According to SevenNet-l3i5 (machine-learned potential), Zn2SeTe (R3m) has a volume of the conventional unit cell (hexagonal axes) of 319.6 Å³ and a number of formula units Z of 3.
At the DFT (PBEsol) level, VInO2 (R-3m) shows a volume of the conventional unit cell (hexagonal axes, 12 atoms) of 154.8 Å³.
According to DFT (r2SCAN), KNaLiP7 (P2_12_12_1) has a volume of the conventional unit cell of 1028 Å³ and a number of atoms in the cell of 40.
At the DFT (r2SCAN) level, Y2AgAl3 (Cm) shows a volume of the conventional unit cell of 256.2 Å³, a number of formula units Z of 2 and a volume per atom of 21.35 Å³.